LiPb2YTe4 (P2/m) was studied in r2SCAN+SOC, where its valence-band spin splitting Δ$_v$ equals 0.00 meV, its valence-band spin-splitting strength α$_v$ equals 0.00 eV Å, its spin splitting Δ$_{CB}$ equals 0.00 meV and its linear spin-splitting coefficient of the conduction band equals 0.00 eV Å.